Simulation summary

With HSE06, we obtain for Ca3Ce2TiAs6 in C2/m a calculated Eg^dir of 1.02 eV and a calculated Eg (with SOC) of 0.51 eV.

Calculations on GaAl2Bi3 in Pmn21 with PBEsol yield a bulk modulus K of 43 GPa.

With r2SCAN, we obtain for Sc6Zn2Ga in Immm an imaginary dielectric function ε2 (interband only) at 0.5 eV of 70, an imaginary dielectric function ε2 (interband only) at 0.75 eV of 46, an imaginary dielectric function ε2 (interband only) at 1 eV of 39, an imaginary dielectric function ε2 (interband only) at 1.25 eV of 31, an imaginary dielectric function ε2 (interband only) at 1.5 eV of 27 and an imaginary dielectric function ε2 (interband only) at 2 eV of 15.

With r2SCAN+rVV10, we obtain for SrIBr2 in C2/m a magnitude of the I quadrupole coupling constant of 2209 MHz and a highest pure quadrupole resonance frequency of iodine of 661 MHz.

Calculations on Si0.89Al0.11O0.67N0.85 glass with r2SCAN+rVV10 (remark: a learned potential made the glass) yield a harmonic specific heat at 500 K of 0.965 kJ/(kg K) and a harmonic specific heat at 600 K of 1.03 kJ/(kg K).

Calculations on a neutral W antisite on the Al site (next to 8 Al, 2 Nb and 2 Ta) in TaNbWAl9 in Fmm2 (36-atom simulation cell) with r2SCAN yield an average DOS within approximately ±0.4 eV of the Fermi level of 0.339 states/eV per atom.

Calculations on ZnMn3N2 in P63/mmc with r2SCAN yield a Zn-site Vzz of -5.30 ×10²¹ V/m², a quadrupole asymmetry parameter for zinc of 0.01, a magnitude of the Zn quadrupole coupling constant of 15.6 MHz, a highest pure quadrupole resonance frequency of zinc of 4.69 MHz, a N-site Vzz of -0.42 ×10²¹ V/m² and a quadrupole asymmetry parameter for nitrogen of 0.17.

With r2SCAN, we obtain for Ti3MoZn2 in P4/mmm a CIE L* of 79, a CIELAB red-green coordinate a* of -3, a b* of 1 and a chroma (C*ab) of 3.